First-principles data

According to DFT (r2SCAN), Cr1 Ge2 Ti8 (Immm) has a field gradient Vzz (Cr) of 5.22 ×10²¹ V/m², a field gradient's asymmetry (Cr) of 0.79, a quadrupole coupling size (Cr) of 18.9 MHz, a highest NQR line (Cr) of 10.4 MHz, a field gradient Vzz (Ge) of 3.06 ×10²¹ V/m² and a field gradient's asymmetry (Ge) of 0.91.

At the r2SCAN+rVV10 level, BaZr2Se4 (Cmcm) shows a field gradient Vzz (Ba) of 6.37 ×10²¹ V/m², a field gradient's asymmetry (Ba) of 0.08, a quadrupole coupling size (Ba) of 36.4 MHz, a highest NQR line (Ba) of 18.2 MHz, a field gradient Vzz (Zr) of -3.37 ×10²¹ V/m² and a field gradient's asymmetry (Zr) of 0.89.

According to r2SCAN+U, BaFe2(P2O7)2 (C2/c) has a field gradient Vzz (Ba) of 11.1 ×10²¹ V/m², a field gradient's asymmetry (Ba) of 0.20, a quadrupole coupling size (Ba) of 63.5 MHz and a highest NQR line (Ba) of 31.9 MHz.

At the r2SCAN+U level, Ba2 O6 Pu1 Sb1 (C2/m) shows a field gradient Vzz (Ba) of -2.99 ×10²¹ V/m², a field gradient's asymmetry (Ba) of 0.72, a quadrupole coupling size (Ba) of 17.0 MHz, a highest NQR line (Ba) of 9.23 MHz, a field gradient Vzz (Sb) of -1.39 ×10²¹ V/m² and a field gradient's asymmetry (Sb) of 0.25.

At the r2SCAN+rVV10 level, C₁₀H₁₈F₆N₄Si (P2₁/c) shows a field gradient Vzz (Si) of -0.30 ×10²¹ V/m² and a field gradient's asymmetry (Si) of 0.34.

According to DFT (r2SCAN), Ba1 Ca2 Zn1 (P4mm) has a field gradient Vzz (Ba) of -6.39 ×10²¹ V/m², a field gradient's asymmetry (Ba) of 0.00, a quadrupole coupling size (Ba) of 36.5 MHz and a highest NQR line (Ba) of 18.2 MHz.

At the r2SCAN+rVV10 level, strontium hafnium sulfide (C2/m) shows a field gradient Vzz (Sr) of -2.51 ×10²¹ V/m², a field gradient's asymmetry (Sr) of 0.52, a quadrupole coupling size (Sr) of 18.5 MHz, a highest NQR line (Sr) of 3.02 MHz, a field gradient Vzz (Hf) of -3.69 ×10²¹ V/m² and a field gradient's asymmetry (Hf) of 0.81.

At the r2SCAN+rVV10 level, Bi1 In2 Te4 (I4/m) shows a field gradient Vzz (Bi) of -57.5 ×10²¹ V/m², a field gradient's asymmetry (Bi) of 0.00, a quadrupole coupling size (Bi) of 587 MHz, a highest NQR line (Bi) of 97.9 MHz, a field gradient Vzz (In) of -2.50 ×10²¹ V/m² and a field gradient's asymmetry (In) of 0.02.

At the DFT (r2SCAN) level, Ba1 Ga1 In1 Pt2 (P4/nmm) shows a field gradient Vzz (Ba) of 2.79 ×10²¹ V/m², a field gradient's asymmetry (Ba) of 0.00, a quadrupole coupling size (Ba) of 15.9 MHz, a highest NQR line (Ba) of 7.95 MHz, a field gradient Vzz (In) of -1.07 ×10²¹ V/m² and a field gradient's asymmetry (In) of 0.00.

At the r2SCAN+rVV10 level, S2 Se4 W3 (P6̄m2) shows a field gradient Vzz (S) of -5.44 ×10²¹ V/m², a field gradient's asymmetry (S) of 0.00, a quadrupole coupling size (S) of 9.13 MHz and a highest NQR line (S) of 4.57 MHz.

According to r2SCAN+rVV10, Ca1 La3 P4 (Pm3̄m) has a field gradient Vzz (Ca) of 0.00 ×10²¹ V/m², a field gradient Vzz (La) of -1.86 ×10²¹ V/m², a field gradient's asymmetry (La) of 0.00, a quadrupole coupling size (La) of 9.26 MHz and a highest NQR line (La) of 1.99 MHz.

According to DFT (r2SCAN), C4 Mn16 Si1 (C2/m) has a field gradient Vzz (Si) of -1.89 ×10²¹ V/m², a field gradient's asymmetry (Si) of 0.36, a field gradient Vzz (C) of -1.35 ×10²¹ V/m² and a field gradient's asymmetry (C) of 0.62.